Calculated properties

crystal	space group	case	functional	result
Eu<sub>4</sub>Ti<sub>3</sub>O<sub>10</sub>	I4/mmm, #139	-	PBE+U	max. atomic spin moment m<sub>s</sub> 6.700 μ_B
AgCuCr2Se4	Cm	+2% biaxial strain in the (001) plane	LDA	max. atomic spin moment m<sub>s</sub> 2.845 μ_B; strain energy per atom 6.168 meV/atom; average in-plane stress (σ<sub>xx</sub> + σ<sub>yy</sub>)/2 (tensile > 0) 2.676 GPa